DFT results

* TaNb₂N₅ (Cmc2₁): DFT (PBE) (remark: doubtful: it includes the strain energy of another functional's geometry) excess enthalpy over a mechanical mixture of Cmcm Ta₃N₅ and Cmcm Nb₃N₅ 1.548 meV per atom